Calculated properties

formula, symmetry, theory, result
PbRuO3, Pm-3m, GGA-PBEsol, volume of the conventional unit cell (Z = 1) 60.62 Å³; volume per atom 12.12 Å³
Ta19O20, I41/amd, r²SCAN, volume of the conventional unit cell 1933 Å³; number of formula units Z 4; volume per atom 12.39 Å³
MgLa2Y, P4mm, SevenNet-0 (machine-learned potential), volume of the conventional unit cell 130.6 Å³; number of formula units Z 1
Ga3N2As, P63mc, LDA, volume of the conventional unit cell (12 atoms) 171.2 Å³
Mn16Ge9, I4/mmm, r²SCAN, volume of the conventional unit cell (Z = 2) 869.0 Å³
NaSc2AgO4, C2/m, GGA-PBE, volume of the conventional unit cell (16 atoms) 201.2 Å³
FrLaHgSe3, Cmcm, r2SCAN+rVV10, volume of the conventional unit cell 811.7 Å³; number of formula units Z 4
ordered In0.5Al0.5As, Amm2, RPBE, volume of the conventional unit cell (8 atoms) 179.5 Å³
ordered Sn0.5Ge0.25Si0.25, Pmm2, GGA-PBEsol, volume of the conventional unit cell 110.4 Å³; number of atoms in the cell 4
ZrCl2Br2, P2/c, PET-MAD-S 1.6+D3(BJ) (machine-learned potential), volume of the conventional unit cell 301.0 Å³; number of formula units Z 2; volume per atom 30.10 Å³
strontium titanium oxide, P63/mmc, PET-OMAD-S (machine-learned potential), volume of the conventional unit cell 364.8 Å³; number of atoms in the cell 30; volume per atom 12.16 Å³
Ta3Pt2, I4/mmm, MACE-MPA-0 (machine-learned potential), volume of the conventional unit cell 169.5 Å³; number of atoms in the cell 10; volume per atom 16.95 Å³
Mn13O16(PO4)2, I4122, HSE, volume of the conventional unit cell (156 atoms) 1646 Å³
Mg2Pd5Cu, Pbam, r²SCAN, volume of the conventional unit cell (Z = 2) 236.2 Å³
In6Bi2SbSe3, C2/m, BEEF-vdW, volume of the conventional unit cell 707.8 Å³; number of atoms in the cell 24; volume per atom 29.49 Å³
CsTa3O6(SeO3)2, P-3m1, r²SCAN, volume of the conventional unit cell (Z = 1) 284.2 Å³
Lu2MnIn8, P4/mmm, GGA-PBE, volume of the conventional unit cell (Z = 1) 263.2 Å³
hexagonal tungstic oxide, P6/mmm, MACE-MPA-0 (machine-learned potential), volume of the conventional unit cell (12 atoms) 188.4 Å³
NbAlC, P4/nmm, revPBE, volume of the conventional unit cell 80.63 Å³; number of formula units Z 2; volume per atom 13.44 Å³
tetradymite Te2Bi2S, -, LDA, "volume of the conventional unit cell (hexagonal axes, 15 atoms) 452.2 Å³; volume per atom 30.15 Å³"
Ti2Al3Co3, R-3m, BEEF-vdW, "volume of the conventional unit cell (hexagonal axes, Z = 6) 645.6 Å³"
ordered Sc0.2In0.8N, I4/m, GGA-PBEsol, volume of the conventional unit cell (20 atoms) 246.6 Å³
LiCuGa2SeS3, P1, SevenNet-0 (machine-learned potential), volume of the conventional unit cell (8 atoms) 163.5 Å³
Sc2Ti3Zn2, R3m, r²SCAN, volume of the conventional unit cell (hexagonal axes) 377.2 Å³; number of atoms in the cell 21
BaSeWO6, P3, MS0, volume of the conventional unit cell (Z = 1) 145.3 Å³
HfTaSi, I4/mmm, r²SCAN, volume of the conventional unit cell 212.5 Å³; number of formula units Z 4
ZrNb3Fe4Sb4, P-43m, r²SCAN, volume of the conventional unit cell (12 atoms) 214.0 Å³
MgBeS2, Pna21, r²SCAN, volume of the conventional unit cell (Z = 4) 291.0 Å³; volume per atom 18.19 Å³
Na2Sc2ZrS6, C2/m, r²SCAN, volume of the conventional unit cell (22 atoms) 482.2 Å³
SrRh2SiGe, P4/nmm, HISS, volume of the conventional unit cell (Z = 2) 176.8 Å³
La2RuCoO6, Fm-3m, SevenNet-0 (machine-learned potential), volume of the conventional unit cell (Z = 4) 494.0 Å³
Ti4GaAl5, P4/m, r²SCAN, volume of the conventional unit cell 158.7 Å³; number of formula units Z 1